Na3Ce2AgSe6 (C2/m) by r2SCAN+rVV10 → unit cell volume 607.0 Å³, number of formula units Z 2, volume per atom 25.29 Å³